First-principles data

Formula; Method; Remark; Result
trigonal ZrSe2(0001) on top of rhombohedral Ga2O3(0001); r²SCAN+rVV10; -; "work of separation 0.41 J/m²; shortest distance across 2.86 Å; interface dipole -0.63 eV"
half-Heusler TaRuSb(100) on top of tetragonal ZnGa2Te4(100); r²SCAN+rVV10; -; "work of separation 1.37 J/m²; shortest distance across 2.58 Å; interface dipole -1.41 eV"
bcc Li(110) on top of cubic ZrMo2(110), lattice match 3; r²SCAN+rVV10; -; "work of separation 2.15 J/m²; shortest distance across 2.72 Å; contact potential -0.924 eV"
ζ-Fe2N-structured Mo2C(111)–CuZn(110) interface; r²SCAN+rVV10; -; "work of separation 2.86 J/m²; work of adhesion (at most twice the metal's surface energy) 2.86 J/m²; contact angle 39.5 degrees; spacing 1.50 Å"
Ni(111) on PbWO4(101) (scheelite structure); r²SCAN+rVV10; this method failed a lab check: a work of adhesion's change between two substrates; "work of separation 0.78 J/m²; work of adhesion (at most twice the metal's surface energy) 0.78 J/m²; contact angle 133 degrees"
fcc Pd(100) on top of orthorhombic ZrSi(010); r²SCAN+rVV10; -; "work of separation 4.50 J/m²; shortest distance across 2.29 Å; contact potential 0.586 eV"
fcc Au(110) on top of orthorhombic BaPdS2(110); r²SCAN+rVV10; this method failed a lab check: work of separation; work of separation 0.858 J/m²
tetragonal LaCuOS(102) on top of orthorhombic Sb2Se3(100); r²SCAN+rVV10; -; "work of separation 0.540 J/m²; shortest distance across 2.66 Å; interface dipole -0.112 eV"
cubic TiC(100) on top of orthorhombic CaTiO3(001); r²SCAN+rVV10; this method failed a lab check: work of separation; work of separation 1.41 J/m²
fcc Ni(111) on top of hexagonal Hf3Al3C5(0001); r²SCAN+rVV10; -; "work of separation 3.78 J/m²; shortest distance across 2.32 Å; contact potential 1.60 eV"
tetragonal CsAgO(110) on top of tetragonal CuGaS2(101); r²SCAN+rVV10; -; "work of separation 0.551 J/m²; shortest distance across 1.91 Å; interface dipole -2.34 eV"
Co(0001) on GaN(10−10) (wurtzite structure); r²SCAN+rVV10; this method failed its lab check; "work of separation 2.28 J/m²; work of adhesion (at most twice the metal's surface energy) 2.28 J/m²; contact angle 96 degrees"
Ti-ended 312 MAX-structured Ti3SiC2(0001)–Bi(0001) interface; r²SCAN+rVV10; -; "work of separation 1.84 J/m²; work of adhesion (at most twice the metal's surface energy) 0.622 J/m²; contact angle 0 degrees; spacing 2.43 Å"
P4/nmm LaOF(100) on P63/mmc MoSe2(0001), fit 2; r²SCAN+rVV10; -; "work of separation 0.372 J/m²; shortest distance across 3.28 Å; interface dipole -0.457 eV"
rhombohedral NaErS2(10-14) on top of cubic SnTe(100), lattice match 2; r²SCAN+rVV10; -; "work of separation 0.413 J/m²; shortest distance across 2.73 Å; interface dipole -0.242 eV"
tetragonal Sr3Ti2O7(001) on top of rock-salt MgO(100); r²SCAN+rVV10; -; "work of separation 0.565 J/m²; shortest distance across 2.19 Å; interface dipole -0.989 eV"
MoSi2-type OsAl2(001) on top of sillenite Bi12SiO20(100); r²SCAN+rVV10; -; "work of separation 2.24 J/m²; shortest distance across 1.75 Å"
β-WP2(111) on top of orthorhombic Cu2GeTe3(010); r²SCAN+rVV10; -; "work of separation 1.15 J/m²; shortest distance across 2.21 Å; contact potential 0.03 eV"
AlB2-type ThNi2(10-11) on top of cubic LaNi2(100); r²SCAN+rVV10; -; "work of separation 2.82 J/m²; shortest distance across 2.39 Å; contact potential -0.0887 eV"
tetragonal Zr3Te(100) on top of fcc Co(100); r²SCAN+rVV10; -; "work of separation 3.05 J/m²; shortest distance across 2.40 Å; contact potential -1.20 eV"
B-ended aluminium diboride-structured ZrB2(0001)–CuAu(101) interface; r²SCAN+rVV10; -; "work of separation 3.39 J/m²; work of adhesion (at most twice the metal's surface energy) 2.81 J/m²; contact angle 0 degrees; spacing 1.90 Å"
P63/mmc Hf(10-10) on Pnma Cr3C(001); r²SCAN+rVV10; -; "work of separation 5.47 J/m²; shortest distance across 2.36 Å; contact potential -0.591 eV"
I4/mmm Pa(110) on P-3m1 MgO2H2(0001); r²SCAN+rVV10; this method failed a lab check: work of separation; work of separation 0.52 J/m²
hexagonal AlN(11-20) on top of orthorhombic Ta3N5(110); r²SCAN+rVV10; -; "work of separation 1.94 J/m²; shortest distance across 1.86 Å; interface dipole 0.180 eV"
body-centered tetragonal In(101) on top of cubic MgPd(111); r²SCAN+rVV10; -; "work of separation 2.51 J/m²; shortest distance across 2.76 Å; contact potential -0.453 eV"
P-4m2 Ga2AsP(100) [zincblende (110)] on P4/nmm BaHfN2(001); r²SCAN+rVV10; -; "work of separation 0.44 J/m²; shortest distance across 3.40 Å; interface dipole 1.97 eV"
tetragonal AgInS2(101) on top of hexagonal WSe2(0001); r²SCAN+rVV10; -; "work of separation 0.27 J/m²; shortest distance across 3.10 Å; interface dipole 0.29 eV"
cubic GaSb(110) on top of monoclinic SrBi2O4(100); r²SCAN+rVV10; -; "work of separation 0.37 J/m²; shortest distance across 1.97 Å; interface dipole 2.04 eV"
wurtz-stannite Cu2HgSiS4(010) on top of trigonal SnS2(0001); r²SCAN+rVV10; -; "work of separation 0.264 J/m²; shortest distance across 2.34 Å; interface dipole -0.0288 eV"
fcc Au(110) on top of D03 Fe3Al(110), lattice match 4; r²SCAN+rVV10; -; "work of separation 3.13 J/m²; shortest distance across 2.53 Å; contact potential 0.254 eV"
Sn(100) on SrHfO3(001) (orthorhombic perovskite structure); r²SCAN+rVV10; this method failed a lab check: a work of adhesion's change between two substrates; "work of separation 0.86 J/m²; work of adhesion (at most twice the metal's surface energy) 0.86 J/m²; contact angle 63 degrees"
tetragonal W5Si3(101) on top of hexagonal TaB2(0001); r²SCAN+rVV10; -; "work of separation 5.01 J/m²; shortest distance across 2.49 Å; contact potential -0.07 eV"